Simulation summary

Ga1 K1 O6 Se2 in Pnma (calculated at 600 K) was studied in DFT-r2SCAN, where its frequency at 50% cumulative lattice thermal conductivity equals 59 cm^-1 and its frequency at 90% cumulative lattice thermal conductivity equals 188 cm^-1.
Within r²SCAN+rVV10 with HSE06 band edges, a magnesium atom occupying a beryllium lattice site (Mg_Be) in SiS2-type BeI2 (assuming phase equilibrium with the bulk decomposition products) is found to have a formation energy ΔE_f with the Fermi level at the center of the bandgap of 0.42 eV.
Ti5Cr in Cmmm was studied in DFT-r2SCAN, where its a-axis length equals 4.525 Å, its unit-cell parameter b equals 13.93 Å, its c equals 3.080 Å, its crystal density equals 4.984 g/cm³, its average nearest-neighbor distance ⟨d_NN⟩ equals 2.617 Å and its shortest Ti nearest-neighbour distance equals 2.453 Å.
Within DFT-HSE06, H7 Mo1 Rb3 in Fmm2 is found to have a max abs(m) in Mo atomic spheres of 0.78 μB.
In6 Mg5 in P-1 was studied in DFT-r2SCAN, where its unscreened plasma frequency equals 7.59 eV, its root-mean-square Fermi velocity equals 12.0 ×10⁵ m/s, its ρ·λ equals 10.9 ×10⁻¹⁶ Ω m², its minimum unscreened plasma frequency equals 6.97 eV, its ω_p,max equals 8.05 eV and its resistivity scaling figure of merit ρλ for the best axis equals 9.98 ×10⁻¹⁶ Ω m².
Within DFT-r2SCAN, Ca on Hf's site next to W on Hf's site in monoclinic HfO2 in P21/c is found to have a pair binding energy (positive = bound) for (Ca_Hf-W_Hf)^{0} from Ca_Hf^{2-} + W_Hf^{2+} of 1.16 eV, a pair binding energy (positive = bound) for (Ca_Hf-W_Hf)^{1-} from Ca_Hf^{2-} + W_Hf^{1+} of 0.66 eV, a pair binding energy (positive = bound) for (Ca_Hf-W_Hf)^{2-} from Ca_Hf^{2-} + W_Hf^{0} of 0.17 eV and a pair binding energy (positive = bound) for (Ca_Hf-W_Hf)^{3-} from Ca_Hf^{2-} + W_Hf^{1-} of -0.29 eV.
Al1 Fe14 Ge1 in Cmmm (double counting: fixed, kelvin: 600) was studied in r²SCAN+DMFT at 600 K with a fixed double counting, where its relative DMFT spectral weight of the magnetic ions at the poorer gap edge (taken as 0 for no gap or a gap set by a wide band) equals 0.00 %.
Within HSE06+D3, h-YInO3 is found to have an electronic contribution to the dielectric constant of 3.78.
Within DFT-r2SCAN, Co1 Ga2 Rh3 in P4/mmm is found to have an unscreened Drude plasma energy of 4.40 eV, a minimum Drude plasma frequency over polarization directions of 3.97 eV, a lowest plasmon frequency of 19.54 eV, an opaque-surface solar absorptance α_sol of 44 %, a luminous transmittance of a 10 nm thick film of 19 % and a width of the hyperbolic region of 0.00 eV.
Within r²SCAN+rVV10, H1 Rb1 Si1 in P2_1/m is found to have an intralayer electron effective mass of 0.23 mₑ, an n-type DOS effective mass of 1.0 mₑ, a N_c at room temperature of 2.6e+19 cm^-3, an energy of the next conduction band above the lowest one of 0.74 eV, an effective mass (holes) of 1.3 mₑ and an in-plane effective mass of holes of 1.4 mₑ.
Within r²SCAN+rVV10 and r²SCAN, Hg1 Se3 Zn2 in Cc is found to have a C11 of 100 GPa, a C12 of 48.5 GPa, a C13 of 40.6 GPa, a C22 of 101 GPa, a C23 of 40.5 GPa and a C33 of 105 GPa.
In1 S1 Sb3 Te5 in Cm was studied in DFT-HSE06, where its calculated VBM–CBM gap equals 0.59 eV.